r2SCAN + spin-orbit coupling gives Ag₃SCl (#4) a spin splitting of the valence band of 4 meV, a valence-band spin-splitting constant of 0.14 eV Å, a spin-splitting energy ΔE (CB) of 0.00 meV and a k-linear conduction-band spin-splitting coefficient of 0.09 eV Å. Experimentally, ZnGa2Se4 (I-4) has a band gap of 2.2 eV (defect chalcopyrite, 298 K, approximate). HSEsol gives defect chalcopyrite zinc gallium selenide a computed direct band gap of 2.51 eV. r2SCAN+U predicts that Sr₃NbV₂O₉ (#3) has an electron effective mass mn* (density of states) of 8.9 m0, an effective density of states in the conduction band at 300 K of 6.6e+20 cm^-3, an energy distance to the next-lowest conduction band with the same spin orientation of 0.02 eV, a hole effective mass mh* of 2.9 m0, a mdh* of 8.8 m0 and a hole effective density of states (Nv) at 300 K of 6.6e+20 cm^-3. SevenNet-l3i5 (machine-learned potential) gives Ag₂CdGeS₂Se₂ (#42) a volume of 25.5 Å3/atom. r²SCAN gives the (0001) surface plane of ScCrC₂ (#194) (Sc-terminated, with C beneath) a vacuum work function of 3.73 eV. HSE06 predicts that Rb₂BaV₃F₁₂ (#12) has a computed band gap Eg of 0.00 eV. r²SCAN gives MnPd₁₄Sb (#123) a magnitude of CQ(Sb) of 42.4 MHz and a highest Sb NQR frequency of 12.7 MHz. r2SCAN+rVV10 and r2SCAN predicts that 4H-tin disulfide (remark: signs depend on the cell's orientation) has a piezoelectric modulus e15 of 0.06 C/m2, a piezoelectric modulus e31 of 0.00 C/m2 and a piezoelectric modulus e33 of 0.02 C/m2.